Crystal & Space group & Functional & Lowest zone-center optical phonon frequency (negative if imaginary) [cm^-1] & Mean high-frequency relative permittivity & Long-wavelength index of refraction (isotropic average) \\
\hline
HgBr3 & C2 & PBEsol & 14.21 & 4.423 & 2.103 \\